Calculated properties

| crystal | space group | system | functional | remark | result |
|---|---|---|---|---|---|
| delafossite AgInO2 | R-3m | O vacancy | r2SCAN with HSE06 band edges | further charges may be stable | number of singly occupied orbitals in the +1 charge state 1; number of singly occupied orbitals in the 0 charge state 0.00 |
| Ca6Se5S | C2/m, No. 12 | - | r2SCAN+rVV10 | - | modulus of rigidity (G) 38.3 GPa; Young's modulus (Y) 93.3 GPa; lateral contraction ratio ν 0.22; theoretical density 3.65 g cm⁻³; bulk modulus 55.2 GPa; universal anisotropy index A^U 0.37 |
| GeF3 | Fm-3m, No. 225 | positive charge carriers (holes) | r2SCAN + SOC | - | Seebeck coefficient α for a doping density of 1e+18/cm³ at 300 K 717 μV K⁻¹; Seebeck coefficient α for a doping density of 1e+19/cm³ at 300 K 518 μV K⁻¹; Seebeck coefficient α for a doping density of 1e+20/cm³ at 300 K 320 μV K⁻¹; Seebeck coefficient α for a doping density of 1e+21/cm³ at 300 K 121 μV K⁻¹ |
| Gd2ZnSb4 | P-4m2 | - | r2SCAN+rVV10 | - | 5d-projected local density of states at the Fermi level per eV per gadolinium atom 0.19; 4f-projected local density of states at the Fermi level per eV per gadolinium atom 0.054; 3d-projected local density of states at the Fermi level per eV per zinc atom 0.011; 5s-projected local density of states at the Fermi level per eV per antimony atom 0.024; 5p-projected local density of states at the Fermi level per eV per antimony atom 0.36 |
| YNi on InAlP2(110) | - | - | r²SCAN | - | interfacial energy per unit area (γ_int) -1.67 J m⁻² |
| Cs4PtH6 | Im-3m, No. 229 | - | r2SCAN+rVV10 | - | real relative permittivity (n² − k²) at 633 nm -0.05; ε2 at 633 nm 1.3 |
| aluminum vanadate | P2/c, No. 13 | - | r²SCAN | without LO-TO splitting | highest-frequency Γ mode without LO–TO splitting 857 1/cm |
| Pu2C2Br | C2/c, No. 15 | - | r²SCAN | - | EFG Vzz (C) -3.16 ×10²¹ V/m²; EFG asymmetry parameter η at the C site 0.53; EFG Vzz (Br) 5.45 ×10²¹ V/m²; EFG asymmetry parameter η at the Br site 0.82; Br quadrupolar coupling magnitude 40.7 MHz; highest nuclear quadrupole resonance frequency of bromine 22.5 MHz |
| PdC10N2H10Cl4 | C2/m, No. 12 | - | HSE | - | computed Eg^dir 2.52 eV; computed band-gap energy (incl. SOC) 2.42 eV |
| VPt4 | I4/m | - | PBEsol+DMFT | - | largest lasting magnetic moment of any d shell in the paramagnetic regime 0.363 μB; largest instantaneous d-electron local moment 1.922 μB; mass enhancement m*/m 1.106 |
| dinickel boride | C2/m, No. 12 | - | r²SCAN | - | mean Ni Bader volume 10.2 Å3; mean B Bader volume 6.3 Å3 |
| CaTcF6 | R-3 | - | r²SCAN | - | hole effective mass in the ab plane 26 m0 |
| AgTa4Te8 | R-3m, No. 166 | - | r2SCAN+rVV10 | - | ħω_p 2.68 eV; rms band velocity at the Fermi level 3.51 ×10⁵ m/s; ρ0 × λ 26.0 ×10⁻¹⁶ Ω m²; smallest principal plasma frequency 1.37 eV; maximum plasma energy ħω_p 3.13 eV; ρ0λ along the best axis 19.8 ×10⁻¹⁶ Ω m² |
| Sr2BeHfS5 | Cmc2_1, No. 36 | - | HSE | - | computed electronic band gap 1.91 eV |
| Zr3NS4O17F5 | P1, No. 1 | - | r²SCAN | - | formation enthalpy -2.17 eV atom⁻¹ |
| Zr3RuCu2 | P4/mmm, No. 123 | - | r²SCAN | - | formation enthalpy -0.30 eV atom⁻¹ |